DFT results

Calculations on orthorhombic neptunium silicide (NpSi) (space group Cmcm, No. 63) with r2SCAN yield a bare conduction-electron plasma energy Ep of 2.07 eV, a smallest principal Drude plasma energy ħω_p of 1.78 eV, a lowest plasmon excitation energy of 15.02 eV, a solar absorptivity of the opaque material of 49 %, a daylight transmittance of a 10 nm film of 28 % and a bandwidth of hyperbolic dispersion of 0.00 eV.
Calculations on orthorhombic Sc-Ta-Rh compound Sc2TaRh3 (space group Cmmm, No. 65) with r2SCAN yield an intensity reflection coefficient at 450 nm of 37 %, an intensity reflection coefficient at 550 nm of 40 %, an intensity reflection coefficient at 633 nm of 50 % and an intensity reflection coefficient at 650 nm of 52 %.
Calculations on the H interstitial in tausonite (SrTiO3) with DD-RSH-CAM (remark: The perfect crystal gains by a distortion that a defect or a carrier set off in another calculation, so it is probably unstable at 0 K, and these numbers are for the undistorted form) yield a donor level (+1/0) above Ev of 3.80 eV.
Calculations on trigonal MgSbAsO6 (space group P-31c, No. 163) with r2SCAN yield a calculated minimum direct energy gap of 3.55 eV and a calculated band gap including spin-orbit coupling of 3.45 eV.
Calculations on a hexagonal La (0001)/La2SiO5 (010) junction, lattice match 2 with r2SCAN+rVV10 yield a minimum atom–atom distance between film and substrate of 2.42 Å and an interface dipole barrier of 1.37 eV.
With r2SCAN, we obtain for trigonal BaEuZn2O2Se2 (space group P3m1, No. 156) a Eu NQCC (absolute value) of 424 MHz and a highest zero-field quadrupole resonance frequency of the Eu nuclei of 127 MHz.
Calculations on triclinic manganese titanium fluoride (MnTiF6) (space group P-1, No. 2) (biaxial ε∥ = -1%, (010) plane) with PBEsol+DMFT yield a max. long-lived d moment (PM state) of 4.892 Bohr magnetons and an instantaneous d-shell moment (maximum over sites) of 4.903 Bohr magnetons.
With DD-RSH-CAM, we obtain for a substitutional Sc impurity at the Y site in thortveitite-type Y2Si2O7 (1/6 substitution) a calculated largest gap near EF of 8.793 eV and a calculated E_LUMO − E_HOMO of 8.793 eV.
With SevenNet-l3i5 (machine-learned potential), we obtain for tetragonal Ru-Ga compound Ru8Ga (space group I4/mmm, No. 139) a heat of formation of 0.0 eV atom⁻¹.
Calculations on monoclinic SiS2 (space group P2_1/c, No. 14) (temp. 300 K) with r2SCAN+rVV10 yield a median vg of heat-carrying phonons along the κ_max direction of 2.2 km s⁻¹ and a median relaxation time τ of the heat carriers in the direction of maximum thermal conductivity of 9.5 ps.
Calculations on Li2PbTeO6 (space group Pnn2) with r2SCAN yield an atomic volume of 12 Å³/atom.
Calculations on a neutral Bi vacancy in BiNbO4 (space group P-1) (site 2i at 0.27 0.12 0.63, Bi-rich) with r2SCAN yield an unrelaxed defect formation energy of 8.82 eV and a total moment difference (final − initial) of 1 Bohr magnetons.